First-principles data

orthorhombic AgAuS$_8$Sc$_2$Sn$_2$ (Imm2); MACE-MPA-0+D3(BJ) (machine-learned potential); unit-cell volume 605.6 Å³; number of atoms in the cell 28
tetragonal Cd$_2$Ru (P4/mmm); MACE-MPA-0 (machine-learned potential); unit-cell volume 66.86 Å³; number of formula units Z 1; volume per atom 22.29 Å³
orthorhombic NaO$_4$V$_2$ (Cmcm); r²SCAN; unit cell volume 277.8 Å³; number of formula units Z 4
tetragonal Ni$_5$Ti$_3$ (P4/mmm); PBEsol; volume of the conventional unit cell (8 atoms) 98.33 Å³